{"formula": "Cu₂YO₄", "sg": "I4₁/a, #88", "xc": "DFT (r2SCAN)", "total magnon bandwidth W_mag [meV]": 32}
{"formula": "Ruddlesden-Popper FeSr₂O₄", "xc": "DFT (r2SCAN)", "total magnon bandwidth W_mag [meV]": 305}